DFT results

Q: What does r2SCAN give for the (1 0 3) surface of Ir₂Hf₂Y (I4/mmm)?
A: The surface energy is 1.71 J/m2.

Task: estimate the HSE06 result for a Ge vacancy in argutite (germanium oxide).
Answer: transition level above valence band (+1/0) 0.72 eV, transition level below conduction band (+1/0) 3.01 eV, transition level above valence band (0/-3) 1.91 eV, transition level below conduction band (0/-3) 1.82 eV, transition level above valence band (-3/-4) 2.18 eV and transition level below conduction band (-3/-4) 1.55 eV

Q: What does HSE06 give for the (011̄20) surface of Cd₅SeS₄ (R3m) (outermost layer Cd₅SeS₄, subsurface Cd₅SeS₄, from the bulk band edges)?
A: The surface electron affinity is 4.56 eV.

Q: What does r2SCAN give for CuGePSe (R3m)?
A: The formation energy is -0.20 eV/atom.